## SrTe₂F₁₀ (C2/c), strontium-site lanthanum, in the growth that favours it most
r2SCAN+rVV10 with HSE06 band edges results
energy of formation for net charge +1 with the electron chemical potential at the VBM: -2.54 eV
energy of formation for net charge 0 with the electron chemical potential at the VBM: 2.10 eV
energy of formation for net charge -1 with the electron chemical potential at the VBM: 6.45 eV

## Ag₃Cu₃P₂S₈ (P1), silver-site holmium, site 1a at 0.48 0.3 0.49, in the growth that favours it most
r2SCAN with HSE06 band edges results
energy of formation for net charge +2 with the electron chemical potential at the VBM: 0.52 eV
energy of formation for net charge +1 with the electron chemical potential at the VBM: 1.66 eV
energy of formation for net charge 0 with the electron chemical potential at the VBM: 2.88 eV
energy of formation for net charge -1 with the electron chemical potential at the VBM: 5.22 eV
energy of formation for net charge -2 with the electron chemical potential at the VBM: 7.09 eV

## scheelite-type ScVO4 (I41/a), O vacancy, in the growth that favours it most
r2SCAN with HSE06 band edges results
energy of formation for net charge +2 with the electron chemical potential at the VBM: -3.51 eV
energy of formation for net charge +1 with the electron chemical potential at the VBM: -1.03 eV

## Hf₂ZrPt₄Sb₄ (I-42m), antimony vacancy defect, site 4e at 0 0 0.27, in the growth that favours it most
r2SCAN with HSE06 band edges results
energy of formation for net charge +3 with the electron chemical potential at the VBM: 3.95 eV
energy of formation for net charge +2 with the electron chemical potential at the VBM: 3.56 eV
energy of formation for net charge 0 with the electron chemical potential at the VBM: 3.73 eV
energy of formation for net charge -1 with the electron chemical potential at the VBM: 4.33 eV
energy of formation for net charge -2 with the electron chemical potential at the VBM: 5.50 eV
energy of formation for net charge -3 with the electron chemical potential at the VBM: 6.83 eV

## sellaite (MgF₂), magnesium-site zinc, in the growth that favours it most
r2SCAN with HSE06 band edges results
remark: further charges may be stable
energy of formation for net charge +1 with the electron chemical potential at the VBM: -2.00 eV
energy of formation for net charge 0 with the electron chemical potential at the VBM: 0.14 eV
energy of formation for net charge -1 with the electron chemical potential at the VBM: 9.44 eV
energy of formation for net charge -2 with the electron chemical potential at the VBM: 18.56 eV

## ZnC₂O₄ (P2₁/c), oxygen-site sulfur, site 4e at 0.2 0.2 0.82, in the growth that favours it most
r2SCAN with HSE06 band edges results
remark: further charges may be stable
energy of formation for net charge 0 with the electron chemical potential at the VBM: 1.30 eV

## Zn₂GeSiN₄ (P2₁), silicon-site aluminum, in equilibrium with the phases into which the crystal would decompose
r2SCAN with HSE06 band edges results
remark: further charges may be stable
energy of formation for net charge 0 with the electron chemical potential at the VBM: 2.29 eV
energy of formation for net charge -1 with the electron chemical potential at the VBM: 2.98 eV

## B₂AsP (P-4m2), phosphorus on the arsenic site, in the growth that favours it most
r2SCAN with HSE06 band edges results
energy of formation for net charge 0 with the electron chemical potential at the VBM: -0.08 eV

## Bi3InO6 (R-3), N on O's site, site 18f at 0.06 0.2 0.39, in the growth that favours it most
r2SCAN with HSE06 band edges results
remark: further charges may be stable
energy of formation for net charge +2 with the electron chemical potential at the VBM: 1.61 eV
energy of formation for net charge +1 with the electron chemical potential at the VBM: 2.37 eV
energy of formation for net charge -1 with the electron chemical potential at the VBM: 4.25 eV

## GeSiS₃ (P2₁/c), silicon on the germanium site, in the growth that favours it most
r2SCAN+rVV10 with HSE06 band edges results
remark: further charges may be stable
energy of formation for net charge +2 with the electron chemical potential at the VBM: 0.64 eV
energy of formation for net charge +1 with the electron chemical potential at the VBM: 0.73 eV
energy of formation for net charge 0 with the electron chemical potential at the VBM: 1.58 eV
energy of formation for net charge -2 with the electron chemical potential at the VBM: 6.67 eV

## Sr₂PO₃N (Pnma), oxygen-site fluorine, site 4c at 0.5 0.25 0.57, in the growth that favours it most
r2SCAN with HSE06 band edges results
energy of formation for net charge +1 with the electron chemical potential at the VBM: -0.80 eV
energy of formation for net charge 0 with the electron chemical potential at the VBM: 2.65 eV
energy of formation for net charge -1 with the electron chemical potential at the VBM: 5.51 eV

## Se₂S (C2), interstitial hydrogen, in the growth that favours it most
r2SCAN+rVV10 with HSE06 band edges results
energy of formation for net charge +1 with the electron chemical potential at the VBM: 0.78 eV
energy of formation for net charge 0 with the electron chemical potential at the VBM: 1.38 eV
energy of formation for net charge -1 with the electron chemical potential at the VBM: 2.46 eV